First-principles data

ZrAgAu6 (C2/m) by r2SCAN → wavelength (dip in reflectance) 570 nm, reflectance (dip in reflectance) 51 %
WMo2Co2 (I4mm, No. 107) by WC (remark: doubtful: it includes the strain energy of another functional's geometry) → formation energy 0.09 eV/atom
Mg(10-10) (P6_3/mmc) grown on GaN(10-10) (P6_3mc) by r²SCAN+rVV10 → shortest distance across 2.01 Å, interface dipole -1.22 eV
Cs2BaI2Cl2 (I4/mmm, No. 139) by r²SCAN+rVV10 → field gradient Vzz (Cl) 0.97 ×10²¹ V/m², field gradient's asymmetry (Cl) 0.15, quadrupole coupling size (Cl) 1.91 MHz, highest NQR line (Cl) 0.957 MHz
YPt6Cu (P4/mmm) by r2SCAN → width of hyperbolic range 0.00 eV, mean interband ε2 from 800 to 2500 nm 52
ordered Al0.5In0.5Se2 (C2/m, No. 12) by optPBE-vdW (remark: doubtful: the gap is so narrow that the bands may be inverted) → electron effective mass 0.17 m_e
elpasolite-type (NH4)2NaGaF6, hole carriers by HSE06 + SOC (remark: The holes are so heavy that they may hop rather than move in bands, which the calculation assumes) → highest power factor over relaxation time (300 K) 20 ×10¹⁰ W/(m K² s), highest power factor over relaxation time (600 K) 21 ×10¹⁰ W/(m K² s), highest power factor over relaxation time (900 K) 20 ×10¹⁰ W/(m K² s)
diamond cubic silicon (Fd-3m, No. 227), complex formed by a substitutional Ge atom and the Ni interstitial by HSE06 (remark: Ge_Si–Ni_i(0) is lower with its parts further apart; shallow levels aren't counted) → lowest stable charge 0 e
Sc2InAl2 (Cmmm, No. 65) by r²SCAN, quasi-harmonic to first order → mean linear thermal expansion at 300 K by r2SCAN 12.3 10⁻⁶/K, mean linear thermal expansion from 300 to 1000 K by r2SCAN 13.1 10⁻⁶/K, mean Grüneisen parameter at 300 K by r2SCAN 1.519, thermal pressure coefficient at 300 K by r2SCAN 2.93 MPa/K
V6PdPt (P-4m2, No. 115), 2/2 superlattice by PET-OMAD-S (machine-learned potential) → bulk modulus 214 GPa
Mg2Ag5In2 (Amm2) by r2SCAN → resistivity times mean free path along worst axis 22.8 ×10⁻¹⁶ Ω m²
K3Er2BiTe6 (C2/m, No. 12) by r²SCAN+rVV10 → electron density of states mass 1.7 m_e, effective density of conduction states at 300 K 5.3e+19 per cm³, distance to the next conduction band 0.08 eV, hole mass 1.8 m_e, hole density of states mass 3.6 m_e, effective density of valence states at 300 K 1.7e+20 per cm³
YPd2Si(100) surface (Pnma, No. 62), 7.3 Å thin film by r²SCAN+SOC → density of states within about 0.2 eV of the Fermi level 0.770 states/eV per atom
SbSeCl (P3m1) by PET-OMAD-S+D3(BJ) (machine-learned potential) → volume 26.0 Å³/atom
MnFe2Co (I4/mmm) by r2SCAN → mean Bader basin volume (Mn) 11.0 Å³, mean Bader basin volume (Fe) 11.8 Å³, mean Bader basin volume (Co) 12.5 Å³
vendidaite (Al2(SO4)(OH)3Cl·6H2O) by r²SCAN+rVV10 → electrons per atom (filled shells, Cl 3p) 5.6, band centre from the valence band top (filled shells, Cl 3p) -0.40 eV, electrons per atom (filled shells, O 2p) 5.0, band centre from the valence band top (filled shells, O 2p) -3.19 eV
HoCoGe2 (Cmcm, No. 63) by r2SCAN → colour CIELAB (L*) 69, colour CIELAB (a*) 4, colour CIELAB (b*) -2, colour CIELAB (C*) 5
Au2AgSb (P4/mmm, No. 123) by HSE06 → density of states within about 0.2 eV of the Fermi level 0.272 states/eV per atom, mean Fermi velocity 11.82 10⁵ m/s
orthorhombic TiPd martensite by optB86b-vdW → spin moment of Ti 0.00 μB
Ba2Sc2O5 (P4/mmm), holes by r²SCAN + SOC → Seebeck coefficient at 600 K (doping 1e+18 per cm³) 704 μV/K, Seebeck coefficient at 600 K (doping 1e+19 per cm³) 506 μV/K, Seebeck coefficient at 600 K (doping 1e+20 per cm³) 312 μV/K, Seebeck coefficient at 600 K (doping 1e+21 per cm³) 144 μV/K
amorphous Si68Li32 oxide by r²SCAN+rVV10 (remark: a learned potential made the glass) → density 2.307 g/cm³, Young's modulus 62.243 GPa, mean coordination of the cations 3.894, mean bond length 1.732 Å, formation energy -2.850 eV/atom
AgAl5S8 (F-43m, No. 216) by r2SCAN → refractive index 2.439
Cs3Ag2ZnF9 (P4/mmm) by r2SCAN → resistivity times mean free path along worst axis 180 ×10⁻¹⁶ Ω m²
Ni2Cu3Au4 (C2/m) by r2SCAN → states at Fermi level with spin-orbit coupling 0.44 per eV per atom